Computed values

Calculations on Br6Cs2Li2Pb (space group C2/m) with r2SCAN+rVV10 yield an electron effective mass m* of 0.75 m_e.
Calculations on K2TeI6 (space group P21/c) with r2SCAN+rVV10 yield an electron effective mass m* of 0.75 m_e.
With r2SCAN+rVV10, we obtain for Bi2Cl9Cs2Rb (space group P321) an electron effective mass m* of 0.72 m_e.
Calculations on C10H13NO4 (space group P-1) with r2SCAN+rVV10 yield an electron effective mass m* of 5.30 m_e.
Calculations on Cl2SSr2 (space group P-3m1) with rVV10 (remark: doubtful: it relaxed to a cell whose proportions differ from the given one's by over 8%) yield an electron effective mass m* of 0.58 m_e.
Calculations on LiLuTe2 (space group P3m1) with r²SCAN yield an electron effective mass m* of 0.57 m_e.
With GGA-PBEsol, we obtain for ordered Mg0.5Zn0.5O (space group I-42d) (-0.75% equibiaxial strain in (001)) an electron effective mass m* of 0.27 m_e.
With r2SCAN+rVV10, we obtain for Br6CsHfNa (space group P-31c) an electron effective mass m* of 5.50 m_e.
Calculations on Ba2Fe4Nd2O11 (space group Cmmm) with r2SCAN+U yield an electron effective mass m* of 2.20 m_e.
Calculations on C3H3BrO2 (space group Cmc21) (at 2 GPa) with r2SCAN+D3(BJ) (remark: doubtful) yield an electron effective mass m* of 2.66 m_e.
With r2SCAN+rVV10, we obtain for InK2Te4Tl (space group I-42m) an electron effective mass m* of 0.27 m_e.
With r²SCAN, we obtain for KAsF6 (space group R-3) an electron effective mass m* of 0.93 m_e.
Calculations on AsS3Si (space group C2/m) with TPSS yield an electron effective mass m* of 0.69 m_e.
Calculations on CePu3Se8Tl4 (space group R-3m) with r2SCAN+rVV10 yield an electron effective mass m* of 9.90 m_e.
Calculations on aluminum monotelluride (space group Fmm2) with r2SCAN+rVV10 yield an electron effective mass m* of 0.38 m_e.
Calculations on orthorhombic barium disilicide (+1.5% equibiaxial strain in (010)) with GGA-PBEsol yield an electron effective mass m* of 0.35 m_e.
Calculations on ThSF2 (space group Pmmn) with r²SCAN yield an electron effective mass m* of 4.10 m_e.
Calculations on Cl2CuNi2O6Se2 (space group C2/m) with r2SCAN+U+rVV10 yield an electron effective mass m* of 26.00 m_e.
Calculations on AgCl6NaSr2 (space group R3) with GGA-PBEsol yield an electron effective mass m* of 0.43 m_e.
Calculations on aluminum monoxycarbide (space group I-42d) with r²SCAN yield an electron effective mass m* of 0.39 m_e.
With r2SCAN+rVV10, we obtain for TiS2I2 (space group C2/m) an electron effective mass m* of 3.00 m_e.
Calculations on C14H24Sn2 (space group C2/m) (cell parameters taken from C14H24Ge2) with HSE06+D3 (remark: doubtful) yield an electron effective mass m* of 1.91 m_e.
Calculations on Al2O3S3Si2 (space group P1) with AM05 (remark: doubtful) yield an electron effective mass m* of 0.56 m_e.
With r²SCAN, we obtain for O6RhSr3Yb (space group R-3c) an electron effective mass m* of 43.00 m_e.